According to r²SCAN, In4La2Y3 in #14 has a C46 of -9.5 GPa. According to r²SCAN, V6NiBi2 in P-62m has a density of states N(E) averaged over approximately E_F ± 0.2 eV of 1.065 states/eV per atom, a Voigt–Reuss–Hill shear modulus of 38.74 GPa, a Hill Young's modulus E_H of 106.1 GPa, a single-crystal elastic constant C11 of 191.2 GPa, a single-crystal elastic constant C12 of 124.1 GPa and a single-crystal elastic constant C13 of 105.2 GPa.